Computed values

HfTaWMo in Pm; rev-vdW-DF2; DOS within ~0.2 eV of E$_F$: 0.983 states/eV per atom; mean Fermi speed: 4.293 10⁵ m/s